Computed values

monoclinic Li₂MoTe₃ [Pc, No. 7] by DFT-r2SCAN -> heat of formation -0.70 eV atom⁻¹
tetragonal MgHgSe₂ [I-42d, No. 122] by DFT-r2SCAN -> shear modulus G 15 GPa, E-modulus 42 GPa
monoclinic Na₃LiSn₂O₆ [C2/m, No. 12] by DFT-r2SCAN -> average atomic basin volume of sodium from Bader analysis 7.8 Å^3, average atomic basin volume of lithium from Bader analysis 3.2 Å^3, average atomic basin volume of tin from Bader analysis 10.1 Å^3, average atomic basin volume of oxygen from Bader analysis 15.1 Å^3
monoclinic Li₂BaThBr₈ [P2/m, No. 10] by r²SCAN+rVV10 -> energy above the convex hull 101 meV atom⁻¹, atomization energy per atom 3.91 eV atom⁻¹, crystal density 4.21 g/cc, spin-orbit-corrected formation energy per atom -1.938 eV atom⁻¹
tetragonal double perovskite Ba₂YTaO₆, Mg substituting for Y (Mg_Y) by r²SCAN with HSE06 band edges -> number of unpaired electrons (q = +2) 1, number of unpaired electrons (q = +1) 0.00, number of unpaired electrons (q = -1) 0.00
orthorhombic AgHgBr₃ [Pmn2₁, No. 31] by r²SCAN+rVV10 -> bulk modulus B0 18 GPa
hexagonal BaNiO₃ [P6₃mc, No. 186] by DFT-r2SCAN (remark: doubtful; without LO-TO splitting) -> top zone-centre optical mode 648 1/cm
orthorhombic CdAlNO [Pmc2₁, No. 26], constrained to the ZnAlNO lattice by DFT-HSE06 -> computed min. direct gap 3.358 eV, directionally averaged hole effective mass (harmonic mean) 0.924 m0
LaCr2C2 [I4/mmm] by DFT-r2SCAN -> ρ × λ (worst axis) 39.2 ×10⁻¹⁶ Ω m²
YScFe4B4 [P4/mmm] by DFT-r2SCAN -> Fe-site Vzz 0.53 ×10²¹ V/m², EFG asymmetry parameter η at the Fe site 0.70
Zr2N2Po [P63/mmc] by DFT-HSE06 -> magnetic moment 0.00 μ_B/atom
tetragonal Cu₂WTe₄ [I-42m, No. 121] by r²SCAN+rVV10 -> energy above the convex hull 34 meV atom⁻¹, atomization energy per atom 3.87 eV atom⁻¹, crystal density 7.01 g/cc, spin-orbit-corrected formation energy per atom -0.047 eV atom⁻¹
monoclinic Sr₂InAlO₅ [P2₁/c, No. 14] by DFT-r2SCAN -> crystal density 5.20 g/cc, energy relative to the most stable decomposition products 16 meV atom⁻¹, atomization energy per atom 5.46 eV atom⁻¹
rhombohedral Mg₄ZnS₃Se₂ [R3m, No. 160], (0001) plane strained biaxially by +0.5% by SCAN0 -> computed VBM–CBM gap 4.26 eV
CsCuO [Cmcm], temperature: 300, bands: hse06, carriers: holes, doping: 19 by strained cells' levels (r²SCAN, without spin-orbit coupling) -> valence-band deformation potential 2.2 eV
triclinic CaMg(HAsO₄)₂·2H₂O [P-1, No. 2] by r²SCAN+rVV10 -> effective mass of electrons in the layer plane 0.51 m0, electron effective mass for density of states calculations 0.50 m0, Nc at 300 K 8.8e+18 cm^-3, energy offset of the second conduction band from the first 1.62 eV, effective mass of holes 14 m0, in-plane mh* 17 m0
CuInS₂ (103)/AgGaS₂ (103), coincidence cell 2 by DFT-HSE06 (remark: not checked against measurements) -> valence band offset (CuInS₂ relative to AgGaS₂) 0.55 eV, conduction band offset (CuInS₂ relative to AgGaS₂) -0.54 eV
rhombohedral Sr₂CaPd₆Pt₃ [R-3m, No. 166] by DFT-r2SCAN -> width of the hyperbolic region 0.00 eV, ⟨ε2^inter⟩ (800–2500 nm) 42
InGa7As8 [F-43m] by DFT-r2SCAN -> εs 14.1
non-crystalline Y₄₀O₆₀, interstitial Na (Naᵢ), site-averaged, EF at the VBM, referenced to bcc Na by DFT-r2SCAN (remark: the same calculation in HSE06 failed its lab check; a learned potential made the glass) -> defect formation energy (q = +1) -2.44 eV, defect formation energy (q = 0) 1.40 eV
NaPuAs2O7 [P1] by r²SCAN shifted to the HSE06 gap -> principal index of refraction at λ = 589 nm with vibration direction 40° from c 1.75, index of refraction at 589 nm along a principal axis tilted 46° from a 1.78, n (λ = 589 nm, E at 31° to b) 2.05
La₂Zr₂O₇ (110)/Ca₂Ta₂O₇ (110) by r²SCAN+rVV10 with HSE06 band edges -> valence band offset (La₂Zr₂O₇ relative to Ca₂Ta₂O₇) -1.46 eV, conduction band offset (La₂Zr₂O₇ relative to Ca₂Ta₂O₇) 0.373 eV
cubic KEuIrH₆ [F-43m, No. 216], at 300 kelvin by DFT-r2SCAN -> volumetric heat capacity at constant volume 1.63 MJ/(m³ K)
tetragonal Zr₅Au₄In [P4/mmm, No. 123] by DFT-r2SCAN -> computed electronic band gap Eg with SOC included 0.00 eV